r2SCAN+rVV10 predicts that Se [Cc] has a B/G ratio of 2.82, a compressional wave velocity of 1.77 km/s, a shear wave velocity of 0.87 km/s, an average sound velocity of 0.98 km/s, a Debye temp. of 89 K and a minimum lattice thermal conductivity of 0.18 W/(m·K). Experimentally, Se (amorphous) has a longitudinal speed of sound of 1.84 km/s (ultrasonic) and a transverse speed of sound of 0.96 km/s (290 K). Experimentally, Se (phase not stated) has a Debye temperature of 150 K (low-temperature value). r²SCAN predicts that AlIrF6 (aluminum iridium fluoride) [R-3] has a vib. free energy (50 K) of 66 meV per atom, a vib. free energy (100 K) of 64 meV per atom, a vib. free energy (200 K) of 56 meV per atom, a vib. free energy (298 K) of 40 meV per atom, a vib. free energy (600 K) of -45 meV per atom and a vib. free energy (1000 K) of -214 meV per atom.